Computed values

Y4Hf3 (space group I4/mmm)
functional: MS0
volume of the conventional unit cell: 384.3 Å³
number of formula units Z: 2

AlBP2 (space group R3m)
functional: optB88-vdW
volume of the conventional unit cell (hexagonal axes): 199.1 Å³
number of atoms in the cell: 12
volume per atom: 16.59 Å³

scandium vanadium oxide ScVO3 (space group Pnma)
functional: PBEsol
volume of the conventional unit cell (20 atoms): 198.8 Å³

Mn5FeGeGa (space group Amm2)
functional: HSE06
remark: doubtful
volume of the conventional unit cell (Z = 2): 253.6 Å³

MgYAu2 intermetallic (space group P63/mmc)
functional: r²SCAN
volume of the conventional unit cell: 168.4 Å³
number of atoms in the cell: 8

C16H14IN3S2 (space group P1)
functional: r²SCAN+D3(BJ)
volume of the conventional unit cell (36 atoms): 402.4 Å³

AuNi3Sn4 intermetallic (space group P2/m)
functional: PBE
volume of the conventional unit cell: 154.4 Å³
number of formula units Z: 1
volume per atom: 19.30 Å³

tungsten molybdenum chromium nitride W2MoCrN4 (space group P3m1)
functional: SevenNet-0 (machine-learned potential)
volume of the conventional unit cell (8 atoms): 80.09 Å³

YPdAg intermetallic (space group Cmcm)
functional: r²SCAN
volume of the conventional unit cell (12 atoms): 245.0 Å³

Zr2Co intermetallic (space group I4/mcm)
functional: EAM (force field)
remark: doubtful: it relaxed to a cell whose proportions differ from the given one's by over 8%
volume of the conventional unit cell: 217.8 Å³
number of atoms in the cell: 12

KSrNi2H6 (space group Fm-3m)
functional: r²SCAN
volume of the conventional unit cell: 389.6 Å³
number of atoms in the cell: 40
volume per atom: 9.740 Å³

YbGaSiH (space group P3m1)
functional: r²SCAN
volume of the conventional unit cell: 63.72 Å³
number of atoms in the cell: 4
volume per atom: 15.93 Å³

Ba2Rh2Zn (space group R-3m)
functional: HSE06
volume of the conventional unit cell (hexagonal axes, 15 atoms): 505.5 Å³

VFeRu2 (space group Fm-3m)
functional: r²SCAN
volume of the conventional unit cell: 212.2 Å³
number of atoms in the cell: 16

YScTe3 (space group Pnma)
functional: r²SCAN+rVV10
volume of the conventional unit cell: 596.8 Å³
number of formula units Z: 4

MgPdGa2 (space group Cmcm)
functional: r²SCAN
volume of the conventional unit cell (16 atoms): 270.9 Å³

CsCl-type MgAu
functional: PBE
volume of the conventional unit cell: 36.07 Å³
number of atoms in the cell: 2

Ta2CrRu intermetallic (space group Fm-3m)
functional: LAK
volume of the conventional unit cell (16 atoms): 252.8 Å³

gold tin arsenide AuSnAs (space group P3m1)
functional: PET-OMAD-S (machine-learned potential)
volume of the conventional unit cell (3 atoms): 64.13 Å³

ZnHgS2 (space group Pmn21)
functional: PBEsol
volume of the conventional unit cell (8 atoms): 184.6 Å³

TaPd3 intermetallic (space group P63/mmc)
functional: SevenNet-l3i5 (machine-learned potential)
volume of the conventional unit cell (8 atoms): 125.5 Å³

CaInBr3 (space group Cmcm)
functional: LDA
volume of the conventional unit cell (Z = 4): 586.7 Å³

rock-salt SnTe (space group Fm-3m)
functional: HISS
volume of the conventional unit cell: 255.4 Å³
number of atoms in the cell: 8

tantalum vanadium selenide TaVSe5 (space group Pm)
functional: PBE
volume of the conventional unit cell: 230.8 Å³
number of atoms in the cell: 7